Simulation summary

Within r2SCAN meta-GGA, GdBiCuO4 (Cmcm) is found to have a net magnetic moment of 0.00 μB per formula unit. W₂La₂O₉ (P2₁/c, No. 14) was studied in r2SCAN meta-GGA, where its magnetic moment per formula unit equals 0.00 μB. Within r²SCAN+rVV10, boron oxide (Cmcm, No. 63) is found to have a total magnetic moment of 0.00 μB/formula unit. FeVBC (Pnma, No. 62) was studied in DFT (PBE), where its net magnetic moment equals 0.00 μB per formula unit. Re₄Hf₉Si (P6₃/mmc, No. 194) was studied in r2SCAN meta-GGA, where its magnetic moment equals 0.00 μB per formula unit. Within r2SCAN meta-GGA, AlGe₁₄Si (R3m, No. 160) is found to have a magnetic moment of 0.00 μB/formula unit. Within r2SCAN meta-GGA, Na2Nb4O11 (P1) is found to have a total magnetic moment of 0.00 μB per formula unit. CdMg₂TeSe₂ (Cmc2₁, No. 36) was studied in HSEsol, where its total magnetic moment equals 0.00 μB per formula unit. Within DFT-LDA, RhCo (P4/nmm, No. 129) (remark: other calculations of this phase find no net moment) is found to have a magnetic moment of 1.49 μB/formula unit. TiZr₂HgS₆ (P3m1, No. 156) was studied in r2SCAN meta-GGA, where its net magnetic moment equals 0.00 μB/formula unit. Pb6Te5I2 (C2/m) was studied in DFT (PBEsol), where its total magnetic moment equals 0.00 μB per formula unit. Cu2CdTiTe4 (I-42m) was studied in r²SCANh, where its magnetic moment equals 0.00 μB/formula unit. Within MS-B86bl, Pt₂FeNb (P4/mmm, No. 123) (remark: other calculations of this phase find no net moment) is found to have a total spin moment per formula unit of 1.16 μB. Within DFT-LDA, IrRhGe₂ (Pmn2₁, No. 31) is found to have a total magnetic moment of 0.00 μB per formula unit. NbGaSbO₅ (Pbam, No. 55) was studied in r²SCAN+rVV10, where its net magnetic moment equals 0.00 μB/formula unit. Within r2SCAN meta-GGA, RuLa₂Ba (R3m, No. 160) is found to have a net moment per formula unit of 0.06 μB. Rh₂KAs₂ (I4/mmm, No. 139) was studied in DFT (PBE), where its total magnetic moment equals 0.00 μB/formula unit. Se₄S₂O₆F₂ (C2/m, No. 12) was studied in HSE06+D3, where its total magnetic moment equals 0.00 μB/formula unit. Ti₂ZrCr₂CN₄ (Imm2, No. 44) was studied in r2SCAN meta-GGA (remark: another spin order may be lower), where its magnetic moment per formula unit equals 4.98 μB. inverse spinel magnesium ferrite (P4₁22, No. 91) was studied in r²SCAN+U, where its magnetic moment equals 0.00 μB/formula unit. Within r2SCAN meta-GGA, Fe₁₀W₂Y (Immm, No. 71) is found to have a net magnetic moment of 23.21 μB/formula unit. Within DFT (PBEsol), Cu2VGaO4 (P-6m2) (remark: another spin order may be lower) is found to have a net moment of 2.00 μB/formula unit. Within r2SCAN meta-GGA, PuNpAc₂N₆ (P2₁/c, No. 14) is found to have a net moment of 1.0 μB/formula unit. Within r2SCAN meta-GGA, Mn₁₂Mg₂P₇ (P6̄, No. 174) is found to have a net moment m per formula unit of 0.00 Bohr magnetons. PtMn (P4/mmm) was studied in DFT (PBEsol) (remark: not the ground state), where its magnetic moment equals 4.23 μB per formula unit. Within r2SCAN meta-GGA, GaMnCoSe₄ (P4₁22, No. 91) is found to have a magnetic moment per formula unit of 5.00 μB. Within DFT-LDA, GaMnO₃ (P6₃/mmc, No. 194) (remark: another spin order may be lower) is found to have a total magnetic moment of 4.00 μB per formula unit. MgCaRaAs₂ (Cmc2₁, No. 36) was studied in r²SCAN+rVV10, where its magnetic moment equals 0.00 μB per formula unit. Within r2SCAN meta-GGA, Be₂UBa₂As₄ (C2/m, No. 12) is found to have a magnetic moment per formula unit of 2.00 μB. VNi7 (Fm-3m) was studied in OFR2, where its magnetic moment per formula unit equals 1.95 μB. Within r²SCAN+rVV10, Zn₃HgSe₄ (I4̄2m, No. 121) is found to have a net magnetic moment of 0.00 μB per formula unit. Within r²SCAN+U+rVV10, VMgRbBr₆ (C2, No. 5) is found to have a total spin moment per formula unit of 2.00 μB.